Q: What does LDA give for Sn2Au5Cu5 (P2_1) (SL with (m, n) = (2, 2))?
A: The DOS within ~0.4 eV of E_F is 0.287 states/eV per atom.

Q: What does r2SCAN give for HfTiW4 (F-43m)?
A: The ρ_calc is 15.04 g/cm³, the energy relative to the most stable decomposition products is 61 meV/atom, the atomization energy per atom is 7.21 eV atom⁻¹ and the electronic density of states at the Fermi level N(E_F) is 0.36 per eV per atom.